* intermetallic CoRuIr3 (space group C2/m): r²SCAN average Bader volume of Co 10.0 Å³, average Bader volume of Ru 12.7 Å³, average Bader volume of Ir 14.9 Å³
* V5Sb(PO4)6 (space group P1): r²SCAN+U average Bader volume of V 8.5 Å³, average Bader volume of Sb 16.1 Å³, average Bader volume of P 2.8 Å³, average Bader volume of O 14.7 Å³
* MgIr2Ge (magnesium iridium germanide) (space group Cmcm): r²SCAN average Bader volume of Mg 5.1 Å³, average Bader volume of Ir 20.9 Å³, average Bader volume of Ge 12.6 Å³
* Mn3VBr8 (manganese vanadium bromide) (space group R-3m): r²SCAN+U+rVV10 average Bader volume of Mn 12.1 Å³, average Bader volume of V 12.2 Å³, average Bader volume of Br 33.8 Å³
* Cs2KNp2S7 (cesium potassium neptunium sulfide) (space group I4/mmm): r²SCAN+rVV10 average Bader volume of Cs 38.2 Å³, average Bader volume of K 22.4 Å³, average Bader volume of Np 17.6 Å³, average Bader volume of S 32.1 Å³
* PaHI6 (space group C2/m): r²SCAN+rVV10 average Bader volume of Pa 20.9 Å³, average Bader volume of H 5.2 Å³, average Bader volume of I 48.7 Å³
* YPd5P2 (space group Immm): r²SCAN average Bader volume of Y 15.4 Å³, average Bader volume of Pd 16.9 Å³, average Bader volume of P 14.9 Å³
* intermetallic Nb3Ni (space group Cmmm): r²SCAN average Bader volume of Nb 16.7 Å³, average Bader volume of Ni 14.2 Å³
* Ca5Si3 (space group I4/mcm): r²SCAN average Bader volume of Ca 16.3 Å³, average Bader volume of Si 44.7 Å³
* Ca3Cu2O5 (calcium copper oxide) (space group Immm): r²SCAN average Bader volume of Ca 11.3 Å³, average Bader volume of Cu 11.1 Å³, average Bader volume of O 12.9 Å³
* Sr7Al4Si9 (strontium aluminum silicide) (space group Fmm2): r²SCAN average Bader volume of Sr 20.6 Å³, average Bader volume of Al 13.5 Å³, average Bader volume of Si 34.0 Å³
* Nb2VGe2 (niobium vanadium germanide) (space group P4/mbm): r²SCAN average Bader volume of Nb 15.6 Å³, average Bader volume of V 12.8 Å³, average Bader volume of Ge 18.0 Å³
* K2LiPaS4 (space group P2/m): r²SCAN+rVV10 average Bader volume of K 20.7 Å³, average Bader volume of Li 4.0 Å³, average Bader volume of Pa 18.9 Å³, average Bader volume of S 33.3 Å³
* SrYNi2Ge4 (strontium yttrium nickel germanide) (space group Amm2): r²SCAN average Bader volume of Sr 17.4 Å³, average Bader volume of Y 16.1 Å³, average Bader volume of Ni 15.0 Å³, average Bader volume of Ge 21.3 Å³
* Nd4Re2O11 (neodymium rhenium oxide) (space group P42/n): r²SCAN average Bader volume of Nd 16.2 Å³, average Bader volume of Re 9.8 Å³, average Bader volume of O 13.0 Å³
* V2NaSbO8 (space group C2/m): r²SCAN average Bader volume of Na 8.8 Å³, average Bader volume of V 7.7 Å³, average Bader volume of Sb 8.7 Å³, average Bader volume of O 16.8 Å³
* intermetallic Y2RuZn3 (space group R-3m): r²SCAN average Bader volume of Y 15.9 Å³, average Bader volume of Ru 23.7 Å³, average Bader volume of Zn 17.7 Å³
* Ba3In4Ge2 (barium indium germanide) (space group C2/m): r²SCAN average Bader volume of Ba 30.6 Å³, average Bader volume of In 33.8 Å³, average Bader volume of Ge 34.8 Å³
* CsAgCu2S2 (cesium silver copper sulfide) (space group C2/m): r²SCAN+rVV10 average Bader volume of Cs 38.1 Å³, average Bader volume of Ag 27.2 Å³, average Bader volume of Cu 19.0 Å³, average Bader volume of S 30.2 Å³
* Ta4CuGe (tantalum copper germanide) (space group P4/mcc): r²SCAN average Bader volume of Ta 16.6 Å³, average Bader volume of Cu 14.3 Å³, average Bader volume of Ge 17.3 Å³
* Rh2SiBi (space group Pmc21): r²SCAN average Bader volume of Rh 18.4 Å³, average Bader volume of Si 12.7 Å³, average Bader volume of Bi 21.1 Å³
* NaBa2AlP3 (sodium barium aluminum phosphide) (space group C2/m): r²SCAN+rVV10 average Bader volume of Na 10.8 Å³, average Bader volume of Ba 27.4 Å³, average Bader volume of Al 6.9 Å³, average Bader volume of P 37.5 Å³
* C8H15NO6 (space group P21): r²SCAN+rVV10 average Bader volume of C 6.4 Å³, average Bader volume of H 5.0 Å³, average Bader volume of O 15.2 Å³, average Bader volume of N 13.2 Å³
* Fr2KScCl6 (francium potassium scandium chloride) (space group Fm-3m): r²SCAN+rVV10 average Bader volume of Fr 44.2 Å³, average Bader volume of K 19.0 Å³, average Bader volume of Sc 9.5 Å³, average Bader volume of Cl 33.8 Å³
* SrAl2Cm2O7 (space group I4/mmm): r²SCAN average Bader volume of Sr 14.7 Å³, average Bader volume of Al 3.1 Å³, average QTAIM atomic volume of Cm 16.3 Å³, average Bader volume of O 12.2 Å³
* SnAgTeS4 (space group Imma): r²SCAN average Bader volume of Ag 22.8 Å³, average Bader volume of Sn 17.0 Å³, average Bader volume of Te 21.3 Å³, average Bader volume of S 26.8 Å³
* La2Pt4AuP3 (lanthanum platinum gold phosphide) (space group P-4m2): r²SCAN average Bader volume of La 20.0 Å³, average Bader volume of Pt 20.1 Å³, average Bader volume of Au 19.8 Å³, average Bader volume of P 15.8 Å³
* intermetallic Mg2In6Sn (space group C2/m): r²SCAN average Bader volume of Mg 8.0 Å³, average Bader volume of In 29.4 Å³, average Bader volume of Sn 38.2 Å³
* C17H19ClO (space group P-1): r²SCAN+rVV10 average Bader volume of C 10.0 Å³, average Bader volume of H 6.3 Å³, average Bader volume of O 15.5 Å³, average Bader volume of Cl 32.2 Å³
* intermetallic La2AgAl (space group Pmm2): r²SCAN average Bader volume of La 25.0 Å³, average Bader volume of Ag 28.7 Å³, average Bader volume of Al 27.9 Å³
* La3Al4Si2 (lanthanum aluminum silicide) (space group C2/m): r²SCAN average Bader volume of La 24.4 Å³, average Bader volume of Al 16.6 Å³, average Bader volume of Si 33.0 Å³
* RaCeO3 (radium cerium oxide) (space group Imma): r²SCAN average Bader volume of Ra 27.5 Å³, average Bader volume of Ce 15.4 Å³, average Bader volume of O 15.3 Å³